First-principles data

Calculations on Au₂EuCl₈ in I422 with r²SCAN+rVV10 yield a mean Bader basin volume (Eu) of 18.6 Å³, a mean Bader basin volume (Au) of 19.8 Å³ and a mean Bader basin volume (Cl) of 27.0 Å³.
Calculations on Re(0001) on a corundum-structured Ga₂O₃(01−12) substrate with r²SCAN+rVV10 (remark: this method failed a lab check: a work of adhesion's change between two substrates) yield a work of separation of 1.96 J/m², a work of adhesion (at most twice the metal's surface energy) of 1.96 J/m² and a contact angle of 113 degrees.
With r²SCAN+rVV10, we obtain for P-4m2 Ga2AsP(001) [zincblende (100)] on F-43m AlP(100), fit 2 a shortest distance across of 2.36 Å.
With r²SCAN+rVV10, we obtain for V₂Se₉ in C2/c a formation energy of -0.47 eV per atom.
With r²SCAN with spin–orbit coupling, we obtain for holes in CsSmS2 in R-3m a Seebeck coefficient at 900 K (doping 1e+18 per cm³) of 770 μV/K, a Seebeck coefficient at 900 K (doping 1e+19 per cm³) of 572 μV/K, a Seebeck coefficient at 900 K (doping 1e+20 per cm³) of 377 μV/K and a Seebeck coefficient at 900 K (doping 1e+21 per cm³) of 205 μV/K.
With DFT (r2SCAN), we obtain for Cu₂VHfGe₄ in P4mm a mean Bader charge (Hf) of 1.54 e, a mean Bader charge (V) of 1.01 e, a mean Bader charge (Cu) of -0.13 e and a mean Bader charge (Ge) of -0.58 e.
Calculations on SbAsP₂ in R3m with r²SCAN+rVV10 yield a unscreened plasma energy of free electrons of 2.36 eV, a least unscreened plasma energy over polarisations of 1.92 eV, a lowest plasmon of 18.04 eV, an interband onset of 0.33 eV, a sunlight absorbed by an opaque piece of 49 % and a daylight through a 10 nm film of 14 %.
Calculations on zirconium(III) chloride (ZrCl₃) in P6₃/mcm with r²SCAN+rVV10 yield a quadrupole coupling size (Cl) of 8.24 MHz and a highest NQR line (Cl) of 4.24 MHz.
With DFT (PBEsol), we obtain for CdPb₂S₃ in Immm a lowest optical phonon at the zone centre (negative if imaginary) of 23.91 cm⁻¹.
With PBEsol+DMFT, we obtain for RhZr₂Mg in P4mm a largest lasting moment of a d shell in the paramagnet of 0.028 μB, a largest instantaneous moment of a d shell of 1.132 μB and a mass enhancement of the quasiparticles of 1.017.
With DFT (r2SCAN), we obtain for Ga₂Ni₃V in P4/mmm a nearest neighbours (Ni–Ga) of 2.47 Å and a nearest neighbours (V–Ni) of 2.55 Å.
Calculations on FeGe2 in Fm-3m with DFT (r2SCAN) yield a shear modulus of 26.1 GPa, a Young's modulus of 70.9 GPa, a Poisson ratio of 0.36, a density of 6.92 g/cm³, a hydrostatic bulk modulus of 82.2 GPa and a universal anisotropy index of 0.95. Experimentally, FeGe2 (tetragonal, I4/mcm) has a density of 7.7 g/cm³.
With DFT (r2SCAN), we obtain for Cd₂Pt₃ in P4/m a net magnetic moment of 0.00 μB per atom.
With hybrid DFT (HSE06), we obtain for LVPF (LiV(PO₄)F) in P-1 a sizes of the largest moments within atomic spheres (V) of 1.56 μB.
With DFT (r2SCAN), we obtain for blue gold (In₂Au) a rms displacement along one axis at 298 K (Au) of 0.113 Å and a rms displacement along one axis at 298 K (In) of 0.111 Å.
Calculations on Rh₉VTi₂ in P4/mmm with DFT (r2SCAN) yield a plasma frequency of 5.54 eV, a rms Fermi velocity of 5.11 ×10⁵ m/s, a resistivity times mean free path of 8.73 ×10⁻¹⁶ Ω m², a lowest plasma frequency of 5.22 eV, a highest plasma frequency of 5.69 eV and a resistivity times mean free path along best axis of 8.15 ×10⁻¹⁶ Ω m².
With DFT (r2SCAN), we obtain for NiLa₂Ba in R-3m a mean Bader charge (Ba) of 0.24 e, a mean Bader charge (La) of 0.71 e and a mean Bader charge (Ni) of -1.65 e.
Calculations on Ni2Si in P4/nmm with DFT (r2SCAN) (remark: metallic, and in good metals electrons carry most of the heat) yield an electronic thermal conductivity by Wiedemann Franz at 300 K of 44 W/(m K), a bulk over shear modulus of 3.35, a longitudinal sound speed of 6.29 km/s, a transverse sound speed of 2.91 km/s, a mean sound speed of 3.27 km/s, a Debye temperature of 435 K and a minimum lattice thermal conductivity of 1.3 W/(m K).
With DFT (r2SCAN), we obtain for Hf3TiN4 in Pm-3m a field gradient Vzz (Hf) of 1.17 ×10²¹ V/m², a field gradient's asymmetry (Hf) of 0.00, a quadrupole coupling size (Hf) of 95.3 MHz and a highest NQR line (Hf) of 20.4 MHz.
With DFT (r2SCAN), we obtain for the cubic antiperovskite PbCa₃O (1 1 1) surface (terminated by half a layer of O, with Ca₃Pb beneath, from the bulk band edges) a surface ionization energy of 3.44 eV.
Calculations on La₃Si in Cmcm with DFT (r2SCAN) yield a plasma frequency of 1.55 eV, a rms Fermi velocity of 2.14 ×10⁵ m/s, a resistivity times mean free path of 46.7 ×10⁻¹⁶ Ω m², a lowest plasma frequency of 1.17 eV, a highest plasma frequency of 1.89 eV and a resistivity times mean free path along best axis of 32.0 ×10⁻¹⁶ Ω m².
Calculations on Zr3ZnC in Cmcm with DFT (r2SCAN) yield a root mean square Fermi speed of 0.33 ×10⁶ m/s, a coupling weighted logarithmic mean phonon energy of 16 meV, a coupling weighted root mean square phonon energy of 22 meV, a lambda times mean square phonon energy of 240 meV², a phonon energy below which half of lambda lies of 16 meV and a highest phonon energy of 69 meV.
Calculations on GaInP₂ in Cmmm (at 3 GPa) with r²SCAN+D3(BJ) yield a static dielectric constant of 10.8.
With r²SCAN+U+rVV10, we obtain for MnAgK₂Cl₆ in C2/m a formation energy of -1.58 eV per atom.
Calculations on Ba₄As₂Te in I-42d (carriers: electrons) with PBEsol, with the gap widened to HSE06's yield an electronic permittivity with the gap widened to HSE06's of 8.1 and a static permittivity with the gap widened to HSE06's of 24.2.
With hybrid DFT (HSE06), we obtain for Ta₂TiS₄ in C2/m a computed band gap of 0.00 eV.
With r²SCAN+rVV10 with HSE06 band edges, we obtain for a PbSe(100)/6H SiC(10-10) stack a valence offset (film less substrate) of 1.29 eV.
Calculations on CuRh₆Sc₅ in Immm with DFT (r2SCAN) yield a formation energy of -0.92 eV per atom.
With hybrid DFT (HSE06), we obtain for a (0 1 0) slab of silicon monotelluride (SiTe) in Cmc2₁ (Te-terminated, with Si beneath, from the bulk band edges) a surface ionization energy of 4.90 eV.
With r²SCAN+rVV10, we obtain for CdNdCsTe₃ in Cmcm an electron density of states mass of 0.82 m_e, an effective density of conduction states at 300 K of 1.9e+19 per cm³, a distance to the next conduction band of 0.14 eV, a hole mass of 0.51 m_e, a hole density of states mass of 0.78 m_e and an effective density of valence states at 300 K of 1.7e+19 per cm³.
With PET-OMat-S (machine-learned potential), we obtain for a neutral Pt monovacancy (VPt) in Ni₄PtFe₃ in Pmmm (32-atom cell, from the pure elements) a formation energy of 1.59 eV.
Calculations on GaZn₂Y in P6₃/mmc with DFT (r2SCAN) yield a resistivity times mean free path along worst axis of 38.3 ×10⁻¹⁶ Ω m².